DFT results

BaAg₂ (P6/mmm, no. 191) | mBEEF | unit cell volume 91.68 Å³ | number of atoms in the cell 3